Calculated properties

When BaY2O4 (Pnma) is calculated with r²SCAN shifted to the HSE06 gap, the direct absorption edge (α = 1 μm⁻¹) is 5.44 eV, the computed offset of the absorption onset above the band gap is 0.60 eV, the direct absorption edge (α = 10 μm⁻¹) is 6.52 eV, the α at 589 nm (direct transitions only) is 0.00 per μm and the photovoltaic efficiency limit of a 0.5 μm film from direct optical transitions is 0.0 %. When Nb$_{11}$Ru (Immm) is calculated with SevenNet-0 (machine-learned potential), the B$_0$ is 171 GPa. We ran r²SCAN+rVV10 with HSE06 band edges on PrB$_6$(111) [Pm-3m] deposited on B$_6$As(0001) [R-3m] (remark: this method failed a lab check: a barrier's change between two metals on one substrate; 4f levels left out) and found that its n-type Schottky barrier is 2.74 eV and its p-type Schottky barrier is 0.65 eV. We ran DFT-r2SCAN on Cd$_4$ZnS$_5$ (R3m) (at a temperature of 300 K) and found that its median mean free path of heat-carrying phonons is 100 nm, its median group speed of heat-conducting phonon modes is 2.0 km s⁻¹ and its median relaxation time τ of the heat carriers is 47 ps. We ran r²SCAN+U shifted to the HSE06 gap on In3UI2Cl6 (C2/m) and found that its refractive index n for 589 nm light polarised at 42° to the c axis is 2.03, its b-axis refractive index at 589 nm is 2.51 and its refractive index at 589 nm in a direction 35° from the a axis is 3.13. When Al$_2$Te$_5$ (I4/m) is calculated with r²SCAN+rVV10, the m$_e$* (DOS) is 1.8 m0, the N$_c$ at 300 K is 6e+19 cm⁻³, the energy separation between the two lowest conduction bands is 0.00 eV, the valence-band hole effective mass is 0.62 m0, the density-of-states mass m$_d$* for holes is 3.6 m0 and the VB effective density of states at 300 K is 1.7e+20 cm⁻³. We ran DFT-r2SCAN on NiCu$_4$Zn$_5$ (P4/mmm) and found that its absorption cross section per particle volume (C$_{abs}$/V) for a small sphere immersed in water, 400 to 700 nm is 28 μm²/μm³ and its absorption cross section per particle volume (C$_{abs}$/V) for a small sphere immersed in water, 700 to 1350 nm is 1.4 μm²/μm³. When La$_3$MoO$_6$ (R-3) (at a temperature of 600 K) is calculated with r²SCAN+U, the third-order anharmonic force in classically sampled thermal configurations as a percent of the harmonic force is 22, the percentage share of four-phonon interactions in the scattering of heat-conducting phonons is 6 and the coherence contribution to lattice thermal conductivity in percent is 15.